Computed values

| crystal | space group | method | product of resistivity and electron mean free path along the least favourable axis [×10⁻¹⁶ Ω m²] |
|---|---|---|---|
| In$_3$ZnPd$_3$ | No. 166 | DFT (r2SCAN) | 9.79 |